{"formula": "thallium tin vanadium chloride (TlSn2VCl8)", "sg": "P-1, #2", "xc": "r2SCAN+U+rVV10", "effective density of states in the valence band at room temperature [cm^-3]": 1.8e+20, "ΔE to next VB (same spin) [eV]": 0.15, "magnitude of the VBM offset between spin channels [eV]": 0.22}
{"formula": "amarantite (Fe2O(SO4)2·7H2O)", "xc": "r2SCAN+U+rVV10", "effective density of states in the valence band at room temperature [cm^-3]": 2.7e+20, "ΔE to next VB (same spin) [eV]": 0.01, "magnitude of the VBM offset between spin channels [eV]": 0.11}
{"formula": "Li2CrF6", "sg": "P21/c", "xc": "r2SCAN+U", "effective density of states in the valence band at room temperature [cm^-3]": 9e+20, "ΔE to next VB (same spin) [eV]": 0.00, "magnitude of the VBM offset between spin channels [eV]": 1.24}